Calculated properties

formula & symmetry & system & theory & remark & result \\
\hline
Si15C16P & I-43m, No. 217 & - & r2SCAN, from the optical spectrum & - & intraband plasma energy ħω_p 3.14 eV \\
RbReO3S & P21/c, No. 14 & - & r2SCAN shifted to the HSE06 gap & - & refractive index extrapolated to infinite wavelength 1.96; ε∞ 3.84; refractive index at a wavelength of 589 nm 2.04; double refraction at long wavelengths 0.229; birefringence value (Δn) at λ = 589 nm 0.297; Abbe's number 15 \\
AsSeS & C2/m, No. 12 & - & HSE & - & calculated Eg (direct) 1.04 eV; calculated band gap in the presence of spin-orbit coupling 0.71 eV \\
MnPoI6 & P-31m, No. 162 & - & HSE & - & calculated energy band gap 2.38 eV \\
quartz (SiO2) & P3221, No. 154 & Cd_{Si} & HSE & - & (-/2-) charge transition level above the VBM 3.27 eV; (-/2-) charge transition level below the CBM 4.54 eV \\
Sr3In3Al2 & Cmcm, No. 63 & - & r²SCAN & - & interband contribution to ε2 at 3 eV 13; interband contribution to ε2 at 5 eV 3.9 \\
L12 Mn3Ge & Pm-3m & -1% biaxial strain in the (001) plane & r²SCAN & - & softest optical mode frequency at q = 0 (negative if unstable) 181.7 1/cm \\
YO(NO3) & Pcca & at 300 K & r2SCAN+rVV10 & - & upper cut-off frequency enclosing 50% of the integrated spectral thermal conductivity κ(ω) for 100 nm grains 107 1/cm; upper cut-off frequency enclosing 90% of the integrated spectral thermal conductivity κ(ω) for 100 nm grains 477 1/cm \\
Al4SnS7 & Pc, No. 7 & - & r²SCAN & - & atomic volume 23.3 A^3/atom \\
K2NiPuO6 & I4/mmm, No. 139 & - & r2SCAN+U & - & EFG Vzz (K) -0.43 ×10²¹ V/m²; EFG asymmetry parameter η at the K site 0.00; modulus of the potassium nuclear quadrupole coupling e²Qq/h 0.624 MHz; highest K NQR frequency 0.312 MHz; EFG Vzz (Ni) 3.89 ×10²¹ V/m²; EFG asymmetry parameter η at the Ni site 0.00 \\
In2HfS3 & P21/m, No. 11 & p-type carriers & HSE06 + spin-orbit coupling & - & thermoelectric power at room temperature and a carrier density of 1e+18 cm⁻³ 68 μV/K; thermoelectric power at room temperature and a carrier density of 1e+19 cm⁻³ 222 μV/K; thermoelectric power at room temperature and a carrier density of 1e+20 cm⁻³ 78 μV/K \\
K4Na2BiAs & P-6m2, No. 187 & - & r2SCAN+rVV10 & - & electron DOS effective mass 0.12 m0; effective conduction band density of states (300 K) 1.1e+18 per cm³; energy of the next conduction band above the lowest one 1.91 eV; hole eff. mass 1.9 m0; valence band DOS mass 3.7 m0; effective valence band density of states (300 K) 1.8e+20 per cm³ \\
Sm(SeO3)Cl & Pnma, No. 62 & at T = 300 K & r²SCAN & - & frequency at 50% cumulative lattice thermal conductivity 41 1/cm; frequency at 90% cumulative lattice thermal conductivity 169 1/cm \\
In & Im-3m, No. 229 & - & r²SCAN & elastically unstable & second-order elastic constant C11 37.2 GPa; second-order elastic constant C12 42.2 GPa; second-order elastic constant C44 6.8 GPa \\
Mg2Cd2HgTe5 & Imm2 & -1.6% biaxial strain in the (100) plane & GGA-PBEsol & - & softest optical mode frequency at q = 0 (negative if unstable) 21.39 1/cm \\
Cu2CoSn & F-43m, No. 216 & same cell size and shape as Au2CoSn & rev-vdW-DF2 & - & net magnetization 0.30 μ_B/atom \\